crystal	space group	functional	density [g/cc]	ΔE vs. competing phases [meV per atom]	atomisation energy per atom [eV atom⁻¹]
tetragonal silver tetrathiotungstate	I4̄2m, no. 121	r²SCAN+rVV10	5.23	106	4.21
tetragonal BrCaClF₂Sr	P4mm, no. 99	r²SCAN+rVV10	4.05	28	4.94